crystal & symmetry & case & functional & remark & result \\
\hline
ZnGa$_{2}$VO$_{6}$ (zinc gallium vanadium oxide) & C2/c & (110) surface, outermost layer O, subsurface O and V, from the bulk band edges & r²SCAN+U & - & CBM depth below vacuum 5.0 eV \\
CuInTiSe$_{3}$ (copper indium titanium selenide) & Cmcm & - & r²SCAN & - & closest Cu–Se contact distance 2.37 Å; closest Ti–Se contact distance 2.61 Å; closest In–Se contact distance 3.19 Å \\
CaInSb & I4/mmm & - & r²SCAN+rVV10 & - & reflection dip wavelength λ$_{dip}$ 510 nm; R at the reflectance dip 51 % \\
CuPt$_{2}$S$_{4}$ (copper platinum sulfide) & P2/m & fluorine dopant on a sulfur site, 2m position, fractional coordinates 0.25, 0, 0.76, growth conditions minimizing the defect's E$_{f}$ & r²SCAN with HSE06 band edges & - & E$_{form}$ (E$_{F}$ at midgap) 1.03 eV \\
Zr-Pd-Zn compound Zr$_{2}$Pd$_{2}$Zn$_{3}$ & C2/m & - & r²SCAN & - & spectral width of the hyperbolic regime 0.00 eV; average interband ε₂ between 800 and 2500 nm 41 \\
NiB/Ge (110) & - & - & r²SCAN with HSE06 band edges & this method failed its lab check & Schottky barrier Φ$_{n}$ 0.50 eV; Schottky barrier Φ$_{p}$ 0.16 eV \\
Ti$_{3}$Se (titanium selenide) & I$\bar{4}$ & - & r²SCAN & - & 11 component of the elastic stiffness tensor in Voigt notation 217 GPa; 12 component of the elastic stiffness tensor in Voigt notation 105 GPa; 13 component of the elastic stiffness tensor in Voigt notation 82.9 GPa; 33 component of the elastic stiffness tensor in Voigt notation 250 GPa; 44 component of the elastic stiffness tensor in Voigt notation 54.0 GPa; 66 component of the elastic stiffness tensor in Voigt notation 73.4 GPa \\
Ca-Mg-Zn-Al compound CaMgZn$_{2}$Al$_{2}$ & P$\bar{3}$m1 & - & MACE-MPA-0 (machine-learned potential) & without LO-TO splitting & highest optical phonon frequency at Γ 257 1/cm \\
ZrFe$_{6}$P$_{4}$ (zirconium iron phosphide) & P$\bar{6}$m2 & (10$\bar{1}$0) surface, outermost layer a half-occupied layer of Fe, subsurface 2 Fe & r²SCAN & - & work function Φ 4.0 eV \\
La-Ag compound LaAg$_{2}$ & P6/mmm & - & r²SCAN & - & interband part of Im ε(ω) at a photon energy of 3 eV 5.5; interband part of Im ε(ω) at a photon energy of 5 eV 6.5 \\
α-BaSn(PO$_{4}$)$_{2}$ & - & hydrogen at an interstitial site & r²SCAN with HSE06 band edges & - & zero-phonon transition energy for hole capture by the q = -1 defect 4.20 eV; structural relaxation energy after a defect of charge -1 captures a hole 1.60 eV; mean phonon energy of the q → q + 1 hole-capture transition with q = -1 65 meV; S (Huang–Rhys, lower bound) for h⁺ capture at q = -1 24.6; classical NMP hole-capture barrier (initial charge state -1) 1.06 eV; E$_{em}$ (radiative h⁺ capture, initial charge -1) 2.60 eV \\
Sr-Cu-Sn compound Sr$_{3}$Cu$_{2}$Sn$_{4}$ & C2/m & - & r²SCAN & - & average interband ε₂ between 800 and 2500 nm 15 \\
Mg-Pt-Al compound Mg$_{4}$Pt$_{15}$Al & P4/mmm & - & r²SCAN & - & average Bader volume per Mg atom 4.9 Å3; average Bader volume per Pt atom 18.4 Å3; average Bader volume per Al atom 5.1 Å3 \\
Sr$_{3}$MnN$_{3}$ (strontium manganese nitride) & Cmcm & platinum dopant on a manganese site, site fraction 1/4 & r²SCAN & - & substitutional energy 2.1 eV \\
RhPt2Pd8 & C2/m & (001) surface, 11.8 Å film & PET-MAD-S 1.6 (machine-learned potential) & - & surface energy per unit area 2.1 J m-2 \\
Cr-Ni-Zn compound CrNi$_{4}$Zn$_{3}$ & P4/mmm & - & r²SCAN & - & 11 component of the elastic stiffness tensor in Voigt notation 266 GPa; 12 component of the elastic stiffness tensor in Voigt notation 64.1 GPa; 13 component of the elastic stiffness tensor in Voigt notation 155 GPa; 33 component of the elastic stiffness tensor in Voigt notation 212 GPa; 44 component of the elastic stiffness tensor in Voigt notation 129 GPa; 66 component of the elastic stiffness tensor in Voigt notation 63.9 GPa \\
RhSb$_{2}$ (rhodium diantimonide) & P2$_{1}$/c & free holes & r²SCAN + spin-orbit coupling & The undoped crystal's own electrons and holes change the coefficient by 10 μV/K or more up to 10¹⁹ per cm³ at 300 K, up to 10²⁰ at 600 K and up to 10²⁰ at 900 K, and the second set's often at heavier doping and lower temperature too. Those values, of which some even have their sign reversed, hang on the gap, and on giving electrons and holes the same relaxation time. HSE06 gives these bands a gap of 0.14 eV & thermoelectric power at 300 K and a carrier density of 1e+18 cm⁻³ 41 μV K⁻¹; thermoelectric power at 300 K and a carrier density of 1e+19 cm⁻³ 201 μV K⁻¹; thermoelectric power at 300 K and a carrier density of 1e+20 cm⁻³ 119 μV K⁻¹; thermoelectric power at 300 K and a carrier density of 1e+21 cm⁻³ 47 μV K⁻¹ \\
LiNbO3-type zinc tin trioxide & - & uniaxial [1$\bar{1}$00] strain of +4.5%, laterally clamped & r²SCAN & without LO-TO splitting & highest optical phonon frequency at Γ 657 1/cm \\
AgIn3Se5 & P1 & neutral Ag vacancy, Ag-rich & r²SCAN+rVV10 & - & defect formation enthalpy ΔH$_{f}$ 1.2 eV \\
K$_{3}$Pu$_{3}$SnS$_{8}$ (potassium plutonium tin sulfide) & R$\bar{3}$m & - & r²SCAN+rVV10 & - & N(E$_{F}$) 0.44 per eV per atom \\
ZrV2C2 & Immm & - & GGA-PBEsol & - & bulk modulus 205 GPa \\
Pb$_{2}$SrS$_{3}$ (lead strontium sulfide) & Immm & - & DD-PBE0 & - & theoretical bandgap energy 2.0 eV \\
Co-Ru compound CoRu & P$\bar{3}$m1 & in the unit cell of CoFe & GGA-PBEsol & - & theoretical bandgap energy 0.0 eV \\
InAlTe3 & Cc & Te on Al's site & r²SCAN+rVV10 with HSE06 band edges & further charges may be stable & emission linewidth at 300 K for electron capture by the 0 charge state 0.28 eV \\